orthorhombic Ca3GeAs4 [Pnma, No. 62] was studied in r2SCAN+rVV10, where its occupied As 4p band center relative to the valence band maximum equals -2.40 eV.